Simulation summary

tetragonal TaSiAs in No. 129 by DFT-r2SCAN => rms Fermi velocity √⟨v_F²⟩ 0.45 ×10⁶ m/s, D(EF) including both spins 0.23 per eV per atom, total e–ph coupling constant 0.28, λtr 0.31, energy below which phonons contribute 50% of the transport coupling constant λtr 20 meV, phonon energy at which the cumulative resistivity at 77 K reaches 50% of its total 14 meV
orthorhombic YZn3 in No. 62 by DFT-r2SCAN => rms Fermi velocity √⟨v_F²⟩ 0.49 ×10⁶ m/s, logarithmic moment ωln of the Eliashberg function 13 meV, root-mean-square phonon energy ħω_2 weighted by electron–phonon coupling 15 meV, λ⟨ω²⟩ 92 meV², median phonon energy weighted by α²F(ω)/ω 13 meV, high-energy cut-off of the phonon spectrum 27 meV
milotaite (PdSbSe) by DFT-r2SCAN => rms Fermi velocity √⟨v_F²⟩ 0.36 ×10⁶ m/s, logarithmic moment ωln of the Eliashberg function 14 meV, root-mean-square phonon energy ħω_2 weighted by electron–phonon coupling 17 meV, λ⟨ω²⟩ 120 meV², median phonon energy weighted by α²F(ω)/ω 15 meV, high-energy cut-off of the phonon spectrum 24 meV
orthorhombic YPdGa2 in No. 63 by DFT-r2SCAN => rms Fermi velocity √⟨v_F²⟩ 0.61 ×10⁶ m/s, logarithmic moment ωln of the Eliashberg function 14 meV, root-mean-square phonon energy ħω_2 weighted by electron–phonon coupling 16 meV, λ⟨ω²⟩ 92 meV², median phonon energy weighted by α²F(ω)/ω 14 meV, high-energy cut-off of the phonon spectrum 29 meV
tetragonal LaCu2GaSi in No. 129 by DFT-r2SCAN => rms Fermi velocity √⟨v_F²⟩ 0.65 ×10⁶ m/s, logarithmic moment ωln of the Eliashberg function 15 meV, root-mean-square phonon energy ħω_2 weighted by electron–phonon coupling 20 meV, λ⟨ω²⟩ 160 meV², median phonon energy weighted by α²F(ω)/ω 14 meV, high-energy cut-off of the phonon spectrum 39 meV